Simulation summary

## orthorhombic SnCu2S2Se [#36]
r2SCAN+rVV10 results
cell volume V: 497.7 Å³
number of atoms in the cell: 24

## FeCoB [Ima2]
PET-OMat-S (machine-learned potential) results
cell volume V (12 atoms): 106.5 Å³